Calculated properties

compound; space group; case; measured; method; remark; result
tetragonal TaCoAl₅; P4/mmm, #123; -; -; PBEsol+DMFT; -; electronic heat capacity coefficient γ 9.352 mJ/(mol K²)
monoclinic Ti₃C₂O(010) slab; C2/m, #12; d_slab = 4.5 Å; -; PBEsol+DMFT; -; electronic heat capacity coefficient γ 4.176 mJ/(mol K²)
Co3Pd4Ni; Pmm2; -; -; PBEsol+DMFT; -; electronic heat capacity coefficient γ 295.92 mJ/(mol K²)
tetragonal HfPd₂Bi; P4/mmm, #123; -; -; DFT-r2SCAN; -; "energy above hull 76 meV/atom; cohesive energy 4.77 eV/atom; states at Fermi level 0.34 per eV per atom; unenhanced Sommerfeld coefficient 3.20 mJ/(mol K²); density 12.71 g/cm³; formation energy with spin-orbit coupling -0.528 eV/atom"
Y4PtAg; F-43m; -; -; DFT-r2SCAN; -; "energy above hull 2 meV/atom; cohesive energy 4.78 eV/atom; states at Fermi level 0.77 per eV per atom; unenhanced Sommerfeld coefficient 10.92 mJ/(mol K²); density 7.00 g/cm³; formation energy with spin-orbit coupling -0.607 eV/atom"
monoclinic Rb₂SiS₃; C2/m, #12; -; -; r2SCAN+rVV10; -; "vibrational entropy (50 K) 38.4 J/(mol K); vibrational entropy (100 K) 90.0 J/(mol K); vibrational entropy (200 K) 164.4 J/(mol K); vibrational entropy (298 K) 215.4 J/(mol K); vibrational entropy (600 K) 313.2 J/(mol K); vibrational entropy (1000 K) 388.2 J/(mol K)"
triclinic BGGS (BaGa2GeS6); P1, #1; -; -; DFT-r2SCAN; -; "isochoric heat capacity (50 K) 70 J/(mol K); isochoric heat capacity (100 K) 133 J/(mol K); isochoric heat capacity (200 K) 199 J/(mol K); isochoric heat capacity (298 K) 223 J/(mol K); isochoric heat capacity (600 K) 242 J/(mol K); isochoric heat capacity (1000 K) 247 J/(mol K)"
orthorhombic Hg₂CdTe₂S; Cmc2₁, #36; -; -; r2SCAN+rVV10; -; "isochoric heat capacity (50 K) 79.8 J/(mol K); isochoric heat capacity (100 K) 117.0 J/(mol K); isochoric heat capacity (200 K) 139.2 J/(mol K); isochoric heat capacity (298 K) 144.6 J/(mol K); isochoric heat capacity (600 K) 148.2 J/(mol K); isochoric heat capacity (1000 K) 149.4 J/(mol K)"
CuAl2-type dimolybdenum boride (Mo2B); -; ε_[001] = -0.5%, uniaxial; unstrained Mo2B (I4/mcm): Sommerfeld coefficient = 8.52 mJ/(mol K²); PBEsol+DMFT; -; electronic heat capacity coefficient γ 5.610 mJ/(mol K²)
Fe(H2PO4)2·2H2O; P21/c; -; -; r2SCAN+U+rVV10; -; "vibrational entropy (50 K) 21 J/(mol K); vibrational entropy (100 K) 71 J/(mol K); vibrational entropy (200 K) 174 J/(mol K); vibrational entropy (298 K) 262 J/(mol K); vibrational entropy (600 K) 483 J/(mol K); vibrational entropy (1000 K) 691 J/(mol K)"
amorphous Si-Ca-O (cation ratio Si:Ca = 71:29); -; -; -; r2SCAN+rVV10; a learned potential made the glass; "vibrational entropy at 300 K 1.94 k_B per atom; zero-point energy 93.7 meV/atom"
orthorhombic Fe₂InB₂; Cmmm, #65; -; -; PBEsol+DMFT; -; electronic heat capacity coefficient γ 25.880 mJ/(mol K²)
tetragonal ScIr₅Ga₄; P4/mmm, #123; -; -; DFT-r2SCAN; -; "energy above hull 39 meV/atom; cohesive energy 5.69 eV/atom; states at Fermi level 0.25 per eV per atom; unenhanced Sommerfeld coefficient 5.8 mJ/(mol K²); density 14.8 g/cm³; formation energy with spin-orbit coupling -0.564 eV/atom"
orthorhombic Y₅RuSb₂; Pnma, #62; -; -; r2SCAN+rVV10; -; "energy above hull 0.0 meV/atom; cohesive energy 5.14 eV/atom; states at Fermi level 0.73 per eV per atom; unenhanced Sommerfeld coefficient 13.76 mJ/(mol K²); density 6.15 g/cm³; formation energy with spin-orbit coupling -0.888 eV/atom"
rhombohedral Au₂GaGe; R3m, #160; -; -; DFT-r2SCAN; -; "energy above hull 147 meV/atom; cohesive energy 3.36 eV/atom; states at Fermi level 0.38 per eV per atom; unenhanced Sommerfeld coefficient 3.60 mJ/(mol K²); density 11.55 g/cm³; formation energy with spin-orbit coupling 0.025 eV/atom"
rhombohedral La₂Ru₃Zn; R3̄m, #166; -; -; DFT-r2SCAN; -; "energy above hull 44 meV/atom; cohesive energy 4.94 eV/atom; states at Fermi level 0.53 per eV per atom; unenhanced Sommerfeld coefficient 7.50 mJ/(mol K²); density 9.43 g/cm³"
tetragonal Mg₂AuBi; P4/mmm, #123; -; -; DFT-r2SCAN; -; "energy above hull 97 meV/atom; cohesive energy 2.63 eV/atom; states at Fermi level 0.31 per eV per atom; unenhanced Sommerfeld coefficient 2.88 mJ/(mol K²); density 8.56 g/cm³; formation energy with spin-orbit coupling -0.333 eV/atom"
cubic La₃Rh₄Ga₄; I4̄3m, #217; -; -; DFT-r2SCAN; -; "energy above hull 46 meV/atom; cohesive energy 4.93 eV/atom; states at Fermi level 0.65 per eV per atom; unenhanced Sommerfeld coefficient 16.8 mJ/(mol K²); density 8.07 g/cm³"
rock-salt hafnium nitride (HfN); Fm3̄m, #225; -; heat capacity = 39.4 J/(mol K) (298.15 K); r2SCAN, quasi-harmonic to first order, at constant pressure, with the electrons' part, if any; -; heat capacity at constant pressure at 300 K by r2SCAN 41.0 J/(mol K)
orthorhombic TaMoRh₈; Cmmm, #65; -; -; PBEsol+DMFT; -; electronic heat capacity coefficient γ 28.60 mJ/(mol K²)
orthorhombic Cu₂NiSiSe₄; Fmm2, #42; -; -; DFT-r2SCAN; -; "energy above hull 39 meV/atom; cohesive energy 3.75 eV/atom; states at Fermi level 0.20 per eV per atom; unenhanced Sommerfeld coefficient 3.84 mJ/(mol K²); density 5.36 g/cm³"
monoclinic V₄W₅; C2/m, #12; -; -; DFT-r2SCAN; -; "energy above hull 0.0 meV/atom; cohesive energy 6.59 eV/atom; states at Fermi level 0.68 per eV per atom; unenhanced Sommerfeld coefficient 14.49 mJ/(mol K²); density 14.14 g/cm³; formation energy with spin-orbit coupling -0.077 eV/atom"
FeZrF7; Immm; -; -; PET-OMat, harmonic, at constant volume, on a structure that the potential relaxed and DFT didn't; -; harmonic heat capacity at 298 K by a learned potential 188.1 J/(mol K)
tetragonal Co₂Al₂SiGe; P4/nmm, #129; (2,2) superlattice; -; PBEsol+DMFT; -; electronic heat capacity coefficient γ 9.318 mJ/(mol K²)